Computed values

- ThCo4P3 (space group P4/mmm): DFT (PBE) volume of the conventional unit cell (Z = 1) 111.1 Å³